First-principles data

## β-GaLiO2, using the r²SCAN-relaxed structure
PBE0 results
calculated band gap: 5.81 eV
expt.: band gap 5.6 eV (orthorhombic)